{"formula": "wurtzite GaN", "sg": "P63mc", "case": "Sc on Ga's site next to a vacancy of N", "xc": "HSE06", "E_bind ((Sc_Ga–V_N)^{3+} from Sc_Ga^{0} + V_N^{3+}, positive means attraction) [eV]": -0.10, "E_bind ((Sc_Ga–V_N)^{2+} from Sc_Ga^{0} + V_N^{2+}, positive means attraction) [eV]": 0.07, "E_bind ((Sc_Ga–V_N)^{+} from Sc_Ga^{0} + V_N^{+}, positive means attraction) [eV]": 0.10, "E_bind ((Sc_Ga–V_N)^{0} from Sc_Ga^{0} + V_N^{0}, positive means attraction) [eV]": 0.51, "E_bind ((Sc_Ga–V_N)^{-} from Sc_Ga^{0} + V_N^{-}, positive means attraction) [eV]": 0.61}
{"formula": "diamond cubic elemental silicon", "sg": "Fd-3m", "case": "pair made of substitutional C and substitutional S", "xc": "HSE06", "E_bind ((C_Si–S_Si)^{+} from C_Si^{0} + S_Si^{+}, positive means attraction) [eV]": 0.65, "E_bind ((C_Si–S_Si)^{0} from C_Si^{0} + S_Si^{0}, positive means attraction) [eV]": 1.14}